compound	symmetry	system	method	remark	result
Cr8SnMo7F48	R-3	-	r²SCAN+U	-	volume 13.0 Å³ per atom
tetragonal PtSrTi	P4/nmm, tetragonal	-	r²SCAN	-	mean interband ε2 from 800 to 2500 nm 13
monoclinic Al₂C₃	C2/m, monoclinic	-	LDA	-	density of states within about 0.2 eV of the Fermi level 0.218 states/eV per atom
Ca2Au4Zn3In	P-4m2	-	r²SCAN	-	states at the Fermi level 0.41 per eV per atom
hexagonal Sn₂Ta(0001) surface	P6₄22, hexagonal	14.8 Å film	r²SCAN-L	doubtful: it includes the strain energy of another functional's geometry	surface energy 1.15 J/m²
orthorhombic NiS₂	Pnnm, orthorhombic	-	r²SCAN	-	net magnetic moment 0.00 μB per atom
triclinic C₈H₆F₃NO	P1̄, triclinic	at 3 GPa	HSE06+D3(BJ)	-	computed smallest direct gap 4.237 eV
GaAl5PAs5	P3m1	-	HSE06	-	lowest optical phonon at the zone centre (negative if imaginary) 44.88 cm⁻¹
cubic Mg₆NZn₂	Fm3̄m, cubic	-	HISS	-	volume 17.7 Å³ per atom
triclinic Cu₅Pd₄Ti	P1̄, triclinic	-	r²SCAN	-	unscreened plasma energy of free electrons 3.80 eV; least unscreened plasma energy over polarisations 2.97 eV; plasmonic quality −ε1/ε2 at 633 nm 0.14; sunlight absorbed by an opaque piece 35 %; daylight through a 10 nm film 14 %; width of hyperbolic range 0.00 eV
orthorhombic PtSeSn	Pca2₁, orthorhombic	Se-site F, in the growth that favours it most	r²SCAN with HSE06 band edges	further charges may be stable	formation energy with Fermi level in mid gap 1.08 eV
CrPd₄	-	(001)-oriented film, about 8 Å thick, with Ta for the outermost Cr	HSE06	-	density of states within about 0.2 eV of the Fermi level 0.382 states/eV per atom; spin polarisation near the Fermi level -12.12 %; largest spin moment on one atom 3.797 μB
cubic AlBiTa₆	F4₁32, cubic	-	r²SCAN	-	shear modulus 48 GPa; Young's modulus 131 GPa
orthorhombic CaGe₃Pr(111) surface	Cmcm, orthorhombic	-	r²SCAN	-	work function 3.53 eV
tetragonal AlGa₆Mg	P4/mmm, tetragonal	-	r²SCAN	-	states at the Fermi level 0.33 per eV per atom
BN	F-43m	Be on B's site, in the growth that favours it most	r²SCAN with HSE06 band edges	further charges may be stable	formation energy with Fermi level at valence band top (charge 0) 2.53 eV; formation energy with Fermi level at valence band top (charge -1) 3.15 eV